With WC, we obtain for Ba2F2GaO4Sc (No. 139) a conventional cell volume (20 atoms) of 271.1 Å³.
With optB88-vdW, we obtain for Ga6LaSi (No. 123) a conventional cell volume of 166.6 Å³, a number of formula units Z of 1 and a volume per atom of 20.82 Å³.
Calculations on pyrochlore Ca2Ir2O7 with r²SCAN yield a conventional cell volume (Z = 8) of 1058 Å³ and a volume per atom of 12.02 Å³.
With LDA, we obtain for BiGaIn2P2 (No. 156) a conventional cell volume of 159.6 Å³, a number of atoms in the cell of 6 and a volume per atom of 26.60 Å³.
Calculations on Bi2LiPd2 (No. 71) with r²SCAN yield a conventional cell volume of 200.0 Å³ and a number of atoms in the cell of 10.
Calculations on STa (No. 62) with GGA-PBE yield a conventional cell volume (8 atoms) of 127.2 Å³.
Calculations on Mn2Ni5Sb (No. 139) with SevenNet-0 (machine-learned potential) (remark: doubtful: it relaxed to a cell whose proportions differ from the given one's by over 8%) yield a conventional cell volume (16 atoms) of 201.3 Å³.
Calculations on O2Rb (No. 139) with PBE+D3 yield a conventional cell volume of 126.3 Å³ and a number of atoms in the cell of 6.
With GGA-PBEsol, we obtain for HfWPd2Si2 (Pmn21) a conventional cell volume of 178.2 Å³ and a number of formula units Z of 2.
With GGA-PBEsol, we obtain for Ge3HfO8 (No. 9) a conventional cell volume of 481.2 Å³ and a number of atoms in the cell of 48.
Calculations on H2Ta2W (No. 139) with r²SCAN yield a conventional cell volume of 114.8 Å³ and a number of atoms in the cell of 10.
With GGA-PBEsol, we obtain for Ag5Y (No. 12) (remark: doubtful: it relaxed to a cell whose proportions differ from the given one's by over 8%) a conventional cell volume of 221.5 Å³, a number of formula units Z of 2 and a volume per atom of 18.46 Å³.